crystal & space group & functional & remark & total spin moment [μB per formula unit] \\
\hline
SnGe$_{2}$N$_{4}$ & R$\bar{3}$m & r2SCAN & - & 0.00 \\
FePd$_{5}$ & P$\bar{6}$2m & r2SCAN & - & 5.01 \\
Mn3PtPdNi7 & Fmmm & r2SCAN & another spin order may be lower & 16.62 \\
Y$_{5}$GaAl$_{2}$Si$_{7}$ & P$\bar{6}$m2 & r2SCAN & - & 0.00 \\